Calculations on Zn2Pb2AsP2Sb (#1) with PET-MAD-S 1.6 (machine-learned potential) yield a bulk modulus B_0 of 55 GPa.
With r²SCAN, we obtain for Ti2MoCu (#123) a bulk modulus B_0 of 152 GPa.
Calculations on Cs2CdTiO4 (I-4) with r²SCAN yield a bulk modulus B_0 of 48 GPa.
With r2SCAN+rVV10, we obtain for EuIBr (#62) a bulk modulus B_0 of 35 GPa.
With r²SCAN, we obtain for Ba4SnF10 (#87) a bulk modulus B_0 of 64 GPa.
With SevenNet-l3i5 (machine-learned potential), we obtain for LiCu8 (I4/mmm) a bulk modulus B_0 of 133 GPa.
Calculations on AcMgCdAl2 (P42/mmc) with GGA-PBEsol yield a bulk modulus B_0 of 60 GPa.
Calculations on Li9Ge4 (Cmcm) with r²SCAN yield a bulk modulus B_0 of 36 GPa.
Calculations on FeIn2AlO6 (P-6m2) with r2SCAN+U yield a bulk modulus B_0 of 197 GPa.
With r²SCAN, we obtain for Sr3Au4Ga2 (#12) a bulk modulus B_0 of 55 GPa.
With r²SCAN, we obtain for Sc5Rh6Al (#71) a bulk modulus B_0 of 159 GPa.
Calculations on MgGa5O8 (#216) with GFN1-xTB (tight binding) yield a bulk modulus B_0 of 112 GPa.
With r²SCAN, we obtain for CuScZrS4 (Imma) a bulk modulus B_0 of 85 GPa.
Calculations on CuZn6 (#225) with PET-MAD-S 1.6 (machine-learned potential) yield a bulk modulus B_0 of 86 GPa.
With PET-OMat-S (machine-learned potential), we obtain for Ti3Co2 (P4/mmm) a bulk modulus B_0 of 142 GPa.
Calculations on MoSiN2 (#156) with GGA-PBEsol yield a bulk modulus B_0 of 276 GPa.